Compound	Symmetry	Functional	Remark	Total spin moment [μB per formula unit]
InNi6	R-3	PBEsol	another spin order may be lower	2.25
Al2Nd2CaO7	I4/mmm	HSE06	4f moments left out	0.00
Al3Rh2Mn	P4/mmm	LDA	-	2.07
RuCo5	P-62m	HSE12	doubtful: the cell isn't fully relaxed; another spin order may be lower	12.83
LiAs5O12	Pm	r2SCAN+rVV10	-	0.00
PuBaNa2Br8	P2/m	r2SCAN+rVV10	-	4.00
pyrochlore Mn2Tl2O7	-	r2SCAN+U	-	6.00
CuRb3O3	P21/c	r2SCAN+U	-	0.00
Na2CdS2	Ibam	r2SCAN+rVV10	-	0.00
NiZn2O3	Cm	PBEsol	not the ground state	0.00
Hf5Ti2B2	P21	r²SCAN	-	0.00
Mg5Eu	Cmmm	PBEsol	not the ground state	7.21